First-principles data

cobalt(II) perchlorate [R3̄, #148] by r2SCAN+rVV10 => cell volume (hexagonal axes, Z = 3) 413.5 Å³
Hg₃Mg₃Se₅S [P31m, #157] by MACE-MPA-0 (machine-learned potential) => cell volume V (Z = 1) 340.9 Å³
Hf5Au6In7 [P3m1] by r2SCAN meta-GGA => unit cell volume 402.5 Å³, number of formula units Z 1
Ni₃Fe [Fm3̄m, #225] by DFT (PBEsol) => cell volume (Z = 4) 170.9 Å³
MgAu₂SiS₂Se₂ [C2, #5] by r2SCAN meta-GGA => cell volume 377.9 Å³, number of formula units Z 2
LiAgF₄ [C2/m, #12] by r2SCAN meta-GGA => unit cell volume 146.0 Å³, number of formula units Z 2
ZnAl₂SiP₄ [I4̄2m, #121] by r2SCAN+rVV10 => unit cell volume 313.9 Å³, number of formula units Z 2, volume per atom 19.62 Å³
Ba₂GeTe₅ [Cm, #8] by PET-OMat-S (machine-learned potential) => unit-cell volume 625.0 Å³, number of formula units Z 2
Pb18TiGeO22 [I4] by HSE06+D3 => unit-cell volume (Z = 2) 1483 Å³
Ni₂GaSb [P6̄m2, #187] by r2SCAN meta-GGA => unit cell volume (4 atoms) 62.01 Å³
NaLiTaNbO₆ [R3, #146] by MACE-MPA-0 (machine-learned potential) => unit-cell volume (hexagonal axes, 30 atoms) 354.9 Å³
SrCuGaN [P4/nmm, #129] by HSE12s => cell volume (8 atoms) 139.6 Å³
Mn₅O₈ [C2/m, #12] by r2SCAN meta-GGA => volume of the unit cell (Z = 2) 267.8 Å³
Zn₆P₃Br₂Cl [P31m, #157] by r2SCAN+D4+SOC => volume of the conventional unit cell (12 atoms) 277.0 Å³
NiGaSn [F4̄3m, #216] by r2SCAN meta-GGA => volume of the unit cell (12 atoms) 206.6 Å³, volume per atom 17.22 Å³
ScNbCo₂Sb₂ [R3m, #160] by PET-OMat-S (machine-learned potential) => conventional cell volume (hexagonal axes, 18 atoms) 327.0 Å³
TiMnSe₈ [P422, #89] by DFT-LDA => unit cell volume 201.8 Å³, number of atoms in the cell 10
Li₃FeCr₂O₆ [C2/m, #12] by r2SCAN+U => unit cell volume (24 atoms) 212.6 Å³
V₃Mn₂Al [P4/mmm, #123] by r2SCAN meta-GGA => cell volume V (6 atoms) 74.59 Å³
Cu₆S₄SeTe [P3m1, #156] by PET-MAD-S 1.6 (machine-learned potential) => volume of the unit cell (12 atoms) 225.2 Å³
Mg₅Ni₆Al [Immm, #71] by HSE06 hybrid DFT => cell volume 321.5 Å³, number of formula units Z 2, volume per atom 13.39 Å³
YScTe₃ [P2/c, #13] by r2SCAN+rVV10 => volume of the unit cell 646.8 Å³, number of atoms in the cell 20
Cu₂ClBr [Amm2, #38] by PET-MAD-S 1.6 (machine-learned potential) => conventional cell volume (8 atoms) 142.5 Å³, volume per atom 17.81 Å³
AgTaWMo [Cmm2, #35] by EAM (force field) => volume of the unit cell (Z = 2) 135.4 Å³
half-Heusler MgNiBi by r2SCAN meta-GGA => unit cell volume 238.3 Å³, number of formula units Z 4
LaCo₂Ga [R3̄m, #166] by r2SCAN meta-GGA => conventional cell volume (hexagonal axes, 12 atoms) 234.8 Å³
BaNiGa [P2₁3, #198] by r2SCAN meta-GGA => unit cell volume (12 atoms) 295.1 Å³
Ta₅NbN₆ [P6̄, #174] by DFT (PBE) => unit cell volume (12 atoms) 138.4 Å³
face-centered cubic gold by DFT (PBE) => volume of the conventional unit cell (4 atoms) 72.91 Å³
SnO2 [P42/nmc] by r2SCAN+D3(BJ) => unit-cell volume 67.69 Å³, number of atoms in the cell 6, volume per atom 11.28 Å³
RaLa₉Ge₂S₈ [P4/nmm, #129] by r2SCAN meta-GGA => conventional cell volume (Z = 2) 1109 Å³
TiWO₂(PO₄)₂ [Pmn2₁, #31] by r2SCAN+U => unit cell volume 388.1 Å³, number of atoms in the cell 28